We ran r2SCAN on cubic RuPdZnAl (space group No. 216) and found that its formation energy is -0.58 eV per atom.
We ran r2SCAN on a random substitutional alloy of ZrTaSi (space group No. 140) and found that its formation energy is -0.69 eV per atom.
We ran PBEsol on monoclinic La3Cu2Ga2 (space group No. 12) and found that its formation energy is -0.37 eV per atom.
We ran r²SCAN+rVV10 on KRh2Sb2 (space group P4/nmm) and found that its formation energy is -0.42 eV per atom.
We ran r2SCAN on tetragonal Co2Rh9Pt (space group No. 123) and found that its formation energy is 0.01 eV per atom.
When monoclinic La2Co2Zn3 (space group No. 12) is calculated with r2SCAN, the formation energy is -0.12 eV per atom.
When tetragonal Ti2Ru3Ga (space group No. 123) is calculated with r2SCAN, the formation energy is -0.73 eV per atom.
We ran r2SCAN on Cu2MnSn (space group Fm-3m) and found that its formation energy is 0.01 eV per atom.
We ran r2SCAN on orthorhombic Rb12Au5Bi (space group No. 71) and found that its formation energy is -0.26 eV per atom.
When rhombohedral Sc4Pd2AuGa (space group No. 166) is calculated with r2SCAN, the formation energy is -0.83 eV per atom.
When trigonal La2Pd6Zn (space group No. 164) is calculated with r2SCAN, the formation energy is -0.80 eV per atom.
We ran r2SCAN on tetragonal Ni14IrZn5N4 (space group No. 83) and found that its formation energy is -0.15 eV per atom.
When Tb3NS3 (space group Pnma) is calculated with r2SCAN, the formation energy is -2.30 eV per atom.
We ran HSE06 on orthorhombic RuPtAl2 (space group No. 42) (remark: doubtful: it includes the strain energy of another functional's geometry) and found that its formation energy is -1.13 eV per atom.
When orthorhombic MgRh5Zn6 (space group No. 71) is calculated with r2SCAN, the formation energy is -0.47 eV per atom.
When tetragonal CdIn2SiTe4 (space group No. 121) is calculated with r2SCAN, the formation energy is -0.26 eV per atom.